First-principles data

| Compound | Space group | System | Functional | Result | measured |
|---|---|---|---|---|---|
| Mg$_{5}$InGa$_{4}$ | P4/mmm | - | r2SCAN | states at the Fermi level per eV per atom of its element (In 5s) 0.10; states at the Fermi level per eV per atom of its element (In 5p) 0.42; states at the Fermi level per eV per atom of its element (Ga 4s) 0.11; states at the Fermi level per eV per atom of its element (Ga 4p) 0.43 | - |
| Mg$_{3}$ZnO$_{4}$ | R-3m | +1.6% uniaxial strain along [1-100], other dimensions held | rigid-ion Morse (force field) | energy relative to the unstrained cell 2.274 meV/atom; uniaxial stress, positive in tension 4.771 GPa | - |
| SrSi$_{7}$P$_{10}$(0 1 -1) surface | P1 | - | r2SCAN | surface energy 0.8 J/m2 | - |
| VCrIr$_{2}$ | P4/mmm | - | r2SCAN | formation energy -0.4 eV/atom | - |
| HfPdGa$_{2}$ | P4/mmm | - | r2SCAN | states at Fermi level with spin-orbit coupling 0.40 per eV per atom | - |
| FrK$_{2}$H$_{3}$(11-20) surface | P-3m1 | 8.3 Å film | HSE06 | calculated smallest direct gap 3.183 eV | - |
| triclinic CuWO$_{4}$ | - | - | r2SCAN+U | density 7.73 g/cm³; energy above competing phases -7 meV/atom | density 7.5 g/cm³ (298 K) |
| Na2MnSiO4 | Pc | - | r2SCAN+U | Neel temperature 2.1 K; mean field temperature 4.7 K; Curie Weiss temperature -6.0 K | - |
| Li$_{5}$TaO$_{5}$ | C2/m | point defect Ta$_{i}$ | HSE06 | transition level above valence band (+4/+3) 3.41 eV; transition level below conduction band (+4/+3) 1.95 eV; transition level above valence band (+3/+2) 4.33 eV; transition level below conduction band (+3/+2) 1.04 eV | - |
| La$_{2}$YP$_{3}$ | I4/mmm | - | r2SCAN+rVV10 | absorption of a small sphere in water (400 to 700 nm) 11 μm²/μm³; absorption of a small sphere in water (700 to 1350 nm) 4.6 μm²/μm³ | - |
| C$_{2}$H$_{6}$Br$_{3}$InSe | Pnma | - | r2SCAN+rVV10 | electrons per atom (filled shells, Se 4p) 3.8; electrons per atom (filled shells, Br 4p) 5.4; band centre from the valence band top (filled shells, Br 4p) -1.05 eV | - |
| Hf$_{2}$SnC | R-3m | 119Sn Mössbauer parameters | r2SCAN | isomer shift against CaSnO3 or SnO2 (Sn) 2.02 mm/s; quadrupole splitting (Sn) 2.46 mm/s; field gradient Vzz (Sn) -29.7 ×10²¹ V/m²; field gradient's asymmetry (Sn) 0.00 | - |
| C$_{4}$H$_{8}$CoO$_{7}$ | P-1 | - | r2SCAN+U+rVV10 shifted to the HSE06 gap | onset of direct absorption at 1 per μm 3.64 eV; calculated onset above band gap 0.05 eV; onset of direct absorption at 10 per μm 4.70 eV; direct absorption at 589 nm 0.00 per μm; efficiency of an ideal solar cell 0.5 μm thick by direct absorption 0.6 % | - |
| MgF$_{2}$ | I4$_{1}$/amd | Mg vacancy diffusion, ion charge: 2, path: the easiest | r2SCAN on a learned potential's paths | migration barrier 0.76 eV | - |
| skutterudite cobalt triantimonide (110)/cubic YNiBi(110) | - | - | r2SCAN+rVV10 | shortest distance across 2.53 Å | - |
| MgCd$_{4}$Se$_{5}$ | R3m | at 300 K | r2SCAN+rVV10 | lattice thermal conductivity 4.8 W/(m K); isotopically pure lattice thermal conductivity 4.9 W/(m K); lattice thermal conductivity in 100 nm grains 2.6 W/(m K); lattice thermal diffusivity 3.4 mm²/s; isochoric heat capacity 1.42 MJ/(m³ K); heat capacity weighted anharmonic linewidth percent of frequency 2.1 | - |
| Te$_{2}$SO$_{7}$ | Pmn2$_{1}$ | CB electrons | r2SCAN+SOC | Seebeck coefficient at 900 K (doping 1e+18 per cm³) -778 μV/K; Seebeck coefficient at 900 K (doping 1e+19 per cm³) -580 μV/K; Seebeck coefficient at 900 K (doping 1e+20 per cm³) -382 μV/K; Seebeck coefficient at 900 K (doping 1e+21 per cm³) -185 μV/K | - |
| MnSnGe | I4mm | - | PBEsol | formation energy 0.1 eV/atom | - |
| Sr$_{2}$Pt$_{4}$Ga$_{3}$Bi | P-4m2 | - | r2SCAN | states at the Fermi level per eV per atom of its element (Sr 4d) 0.29; states at the Fermi level per eV per atom of its element (Pt 5d) 0.27; states at the Fermi level per eV per atom of its element (Ga 4s) 0.076; states at the Fermi level per eV per atom of its element (Ga 4p) 0.35; states at the Fermi level per eV per atom of its element (Bi 6s) 0.038; states at the Fermi level per eV per atom of its element (Bi 6p) 0.46 | - |
| La$_{2}$P$_{3}$N$_{7}$ | C2/c | free holes | HSE06+SOC | highest power factor over relaxation time (300 K) 17 ×10¹⁰ W/(m K² s); highest power factor over relaxation time (600 K) 27 ×10¹⁰ W/(m K² s); highest power factor over relaxation time (900 K) 31 ×10¹⁰ W/(m K² s) | - |
| Ca$_{2}$Cu$_{3}$AgP$_{4}$ | P-4m2 | - | r2SCAN | nearest neighbours (Cu–P) 2.28 Å; nearest neighbours (Ag–P) 2.52 Å; nearest neighbours (Ca–P) 3.07 Å | - |
| CaNiIrP2 | I-4m2 | - | r2SCAN | permittivity at 633 nm (ε1) 1.5; permittivity at 633 nm (ε2) 14 | - |
| PdCu$_{2}$Au | I4/mmm | - | r2SCAN | states at Fermi level with spin-orbit coupling 0.25 per eV per atom | - |
| Ta$_{12}$Al$_{3}$C$_{8}$ | P6$_{3}$/mcm | - | r2SCAN | bulk modulus 238 GPa | - |